Ga2Cd2PdMgGd3 (No. 38)
functional: r2SCAN meta-GGA
magnetic moment: 22.40 μB/formula unit

KGeH2F8 (P-1)
functional: r2SCAN meta-GGA
total spin moment: 1.00 μB per formula unit

ScPrOS2 (No. 129)
functional: HSE06 hybrid DFT
remark: another spin order may be lower
net magnetic moment: 1.94 μB per formula unit

Cu2YLa3O8 (No. 99)
functional: r2SCAN meta-GGA
total spin moment per formula unit: 0.00 μB